According to AM05, BaSnSO2 (P4/mmm, No. 123) (remark: doubtful: the cell and its end members may not have kept one structure) has an energy of mixing from BaSnO3 and BaSnS3 in the Pm-3m structure of 201.4 meV/atom.